PET-OMat-S+D3(BJ) (machine-learned potential) gives HfSiC2 [P63mc, no. 186] a conventional cell volume of 104.5 Å³ and a number of formula units Z of 2. DFT (r2SCAN) predicts that InAg2Sc3 [P4/mmm, no. 123] has a cell volume of 124.9 Å³ and a number of atoms in the cell of 6. MS-B86bl predicts that LiPd2Mn [Fm-3m, no. 225] has a cell volume V (Z = 4) of 225.3 Å³. PET-OMat-S (machine-learned potential) gives Cd4MgTe2Se3 [P1, no. 1] a cell volume (10 atoms) of 318.2 Å³. MACE-MPA-0 (machine-learned potential) gives PbGe2Se3 [Immm] a conventional cell volume (12 atoms) of 302.3 Å³. r²SCAN+rVV10 predicts that metatelluric acid [Pc, no. 7] has a volume of the unit cell (Z = 2) of 133.1 Å³. DFT (r2SCAN) predicts that LaMg2Ga4 [Immm] has a cell volume V (14 atoms) of 305.9 Å³. hybrid DFT (HSE06) gives K3Br2ClF6 [C2/m] a cell volume of 579.6 Å³ and a number of atoms in the cell of 24. DFT (r2SCAN) gives platinum a volume of the conventional unit cell (4 atoms) of 61.62 Å³ and a volume per atom of 15.41 Å³. SCAN+rVV10 predicts that Ca3SeO6 [R-3] has a volume of the conventional unit cell (hexagonal axes) of 363.6 Å³, a number of formula units Z of 3 and a volume per atom of 12.12 Å³. DFT (PBEsol) predicts that Zn3Hg2S2Te3 [Imm2, no. 44] has a unit-cell volume (20 atoms) of 531.8 Å³ and a volume per atom of 26.59 Å³. hybrid DFT (HSE06) predicts that Sn2AgCa [P4/nmm, no. 129] has a unit-cell volume (Z = 2) of 199.7 Å³. r²SCAN+rVV10 predicts that LuKO2 [R-3m, no. 166] has a conventional cell volume (hexagonal axes, 12 atoms) of 180.1 Å³. hybrid DFT (HSE06) gives Zn2MgSSe2 [Cmc21, no. 36] a unit cell volume (Z = 4) of 553.5 Å³ and a volume per atom of 23.06 Å³. PET-OMat-S (machine-learned potential) gives Al12MoTaTi2 [P4/mmm, no. 123] a unit cell volume (16 atoms) of 250.4 Å³. PET-OMat-S (machine-learned potential) predicts that Li2AgN [P4/mmm, no. 123] has a cell volume V (Z = 1) of 64.12 Å³. PET-MAD-S 1.6 (machine-learned potential) predicts that NaAsF6 [R-3] has a unit cell volume (hexagonal axes) of 322.4 Å³ and a number of formula units Z of 3. DFT (PBE) predicts that OsMgO3 [R-3c, no. 167] has a unit cell volume (hexagonal axes) of 321.6 Å³ and a number of formula units Z of 6. DFT (r2SCAN) predicts that Nb2BeGe [P21/m] has a cell volume V of 117.7 Å³ and a number of formula units Z of 2. SCC-DFTB (tight binding) predicts that elemental silicon [Ia-3, no. 206] has a volume of the unit cell of 296.3 Å³ and a number of atoms in the cell of 16. SG4 gives Cr2V [Fd-3m, no. 227] a unit-cell volume (Z = 8) of 292.5 Å³. r²SCAN+SOC predicts that KFrF2 [R-3m, no. 166] has a volume of the conventional unit cell (hexagonal axes, 12 atoms) of 284.3 Å³. hybrid DFT (HSE06) gives Mo2WV2 [R-3m, no. 166] a unit-cell volume (hexagonal axes, 15 atoms) of 217.1 Å³. r²SCAN+SOC predicts that In2AuAg3La2Mg2 [C2, no. 5] has a unit cell volume (20 atoms) of 475.0 Å³.